DFT results

* cubic Laves phase Ir2La: DFT (r2SCAN) electrical resistivity at 300 K 53.8 μΩ·cm